Computed values

Formula  Symmetry  System  Functional  Remark  Surface energy σ [J/m^2]  experimental value
HfTiN2(100)  Fd-3m, no. 227  -  r²SCAN  -  1.5  -
Ni5Al(10-10)  P-62m, no. 189  14.9 Å slab  MACE-MPA-0 (machine-learned potential)  -  2.9  -
Cu2CdIn2Se5  C2221  (101) surface  r²SCAN  -  0.4  -
KTaSe3(21-30)  P63/mmc, no. 194  -  r²SCAN+rVV10  -  0.2  -
Ni3Zn(112)  I4/mmm, no. 139  -  r²SCAN  -  1.8  -
Ga24SnGe5O48(101)  P2/m, no. 10  -  r²SCAN  -  0.9  -
LiSr3AlSb2Se2  P2/m  (10-1) surface  r²SCAN+rVV10  -  0.6  -
Nb(001)  Cccm, no. 66  7.2 Å slab  HSE06  doubtful: it includes the strain energy of another functional's geometry  2.3  Nb (Im-3m): mean surface energy 2.1 J/m² (high temperature, near melting point)